When Cs2LiFe(CN)6 (Fm-3m) is calculated with r2SCAN, the ΔE_hull is 117 meV per atom, the cohesion energy is 5.33 eV per atom and the density is 2.76 g/cm^3.
When monoclinic Ag2MgZr2F14 (C2/m) is calculated with r2SCAN, the ΔE_hull is 3 meV per atom, the cohesion energy is 4.79 eV per atom and the density is 4.20 g/cm^3.